Computed values

* monoclinic ScMgAu6 [No. 12]: DFT (r2SCAN) E_form -0.53 eV/atom